Calculated properties

monoclinic Nb2P3 (C2/m) | PET-OMat-S (machine-learned potential) | cell volume (20 atoms) 360.2 Å³ | volume per atom 18.01 Å³
tetragonal Sc2TiCu (P4/mmm) | vdW-DF3-opt2 | cell volume 73.07 Å³ | number of atoms in the cell 4
trigonal Fe4ZrN5 (P3m1) | r2SCAN | cell volume (Z = 1) 113.7 Å³ | volume per atom 11.37 Å³
monoclinic Cs4KTlTi2O7 (P21) | r2SCAN | cell volume (30 atoms) 725.4 Å³